{"formula": "tetragonal LiPbBiF₈", "sg": "I4̄, tetragonal", "xc": "r²SCAN", "E_f [eV/atom]": -2.48}
{"formula": "Pt7Mn4", "sg": "P-1", "xc": "PBEsol", "remark": "not the ground state", "E_f [eV/atom]": -0.21}
{"formula": "FeCo2NiN", "sg": "P4/mmm", "xc": "r²SCAN", "E_f [eV/atom]": -0.01}
{"formula": "V4AlGeC2", "sg": "P-6m2", "xc": "r²SCAN", "E_f [eV/atom]": -0.56}
{"formula": "orthorhombic ScMoSi", "sg": "Pnma, orthorhombic", "xc": "r²SCAN", "E_f [eV/atom]": -0.66}
{"formula": "La2NiPtN", "sg": "P4/mmm", "xc": "r²SCAN", "E_f [eV/atom]": -1.03}
{"formula": "tetragonal Sc₂TiPt₃", "sg": "P4/mmm, tetragonal", "xc": "revTPSS", "E_f [eV/atom]": -1.02}
{"formula": "monoclinic SrPmAgS₃", "sg": "P2₁/m, monoclinic", "xc": "r²SCAN", "E_f [eV/atom]": -1.84}
{"formula": "tetragonal GdPd₅As", "sg": "P4/mmm, tetragonal", "xc": "r²SCAN", "E_f [eV/atom]": -0.69}
{"formula": "Ni2SnGe3", "sg": "Pn-3m", "xc": "PBEsol", "E_f [eV/atom]": -0.19}
{"formula": "trigonal ordered Mg₀.₅Zn₀.₅S", "sg": "P3m1, trigonal", "xc": "r²SCAN", "E_f [eV/atom]": -1.30}
{"formula": "Ag2Au4Sn3", "sg": "C2/m", "xc": "r²SCAN", "E_f [eV/atom]": -0.02}
{"formula": "orthorhombic LaRuSi₂", "sg": "Cmcm, orthorhombic", "case": "without spin polarization", "xc": "r²SCAN", "E_f [eV/atom]": -0.75}
{"formula": "Mo4Ru5Ag", "sg": "C2/m", "xc": "PET-MAD-S 1.6 (machine-learned potential)", "E_f [eV/atom]": 0.19}
{"formula": "hexagonal Li₃Sc₃SnGe₂", "sg": "P6̄2m, hexagonal", "xc": "r²SCAN", "E_f [eV/atom]": -0.72}
{"formula": "Na3MnPu2Se6", "sg": "C2/m", "xc": "r2SCAN+rVV10", "E_f [eV/atom]": -1.50}
{"formula": "monoclinic Ni₂Au₂Zn₃", "sg": "C2/m, monoclinic", "xc": "r²SCAN", "E_f [eV/atom]": -0.15}
{"formula": "monoclinic Sc₆Ti₆ON₁₀", "sg": "C2/m, monoclinic", "xc": "r²SCAN", "E_f [eV/atom]": -2.13}
{"formula": "triclinic C₂₂H₂₆F₄I₂N₄O₂", "sg": "P1̄, triclinic", "xc": "r2SCAN+rVV10", "E_f [eV/atom]": -0.28}
{"formula": "RbAsF6", "sg": "R-3", "xc": "r²SCAN", "E_f [eV/atom]": -2.65}
{"formula": "RuPdGa2", "sg": "Fm-3m", "xc": "SCAN", "E_f [eV/atom]": -0.44}
{"formula": "ScTi4N6", "sg": "Cmcm", "xc": "r²SCAN", "E_f [eV/atom]": -1.84}
{"formula": "NaLi2RhH6", "sg": "P-3m1", "xc": "r²SCAN", "E_f [eV/atom]": -0.42}
{"formula": "tetragonal Cu₇In₈GeTe₁₆", "sg": "I4̄, tetragonal", "case": "without spin polarization", "xc": "HSEsol", "E_f [eV/atom]": -0.32}
{"formula": "monoclinic ordered Sn₀.₂Ge₀.₈Se", "sg": "C2/m, monoclinic", "xc": "r²SCAN", "E_f [eV/atom]": -0.18}
{"formula": "TiIrNiZn", "sg": "I-4m2", "xc": "r²SCAN", "E_f [eV/atom]": -0.62}
{"formula": "hexagonal ScGaCO", "sg": "P6₃mc, hexagonal", "xc": "r²SCAN", "E_f [eV/atom]": -1.60}
{"formula": "monoclinic Na₂YBiO₄", "sg": "P2/m, monoclinic", "xc": "PBEsol", "E_f [eV/atom]": -2.10}
{"formula": "L21 ScNi₂Al", "xc": "PBEsol", "E_f [eV/atom]": -0.64}
{"formula": "monoclinic C₂BiO₃", "sg": "C2/m, monoclinic", "xc": "LDA", "remark": "doubtful: it includes the strain energy of another functional's geometry", "E_f [eV/atom]": -1.03}
{"formula": "Ti3Co3GeSi2", "sg": "P-6", "xc": "LAK", "remark": "doubtful: it includes the strain energy of another functional's geometry", "E_f [eV/atom]": -0.53}
{"formula": "filled skutterudite CeRu₄P₁₂", "xc": "LAK", "E_f [eV/atom]": -0.67}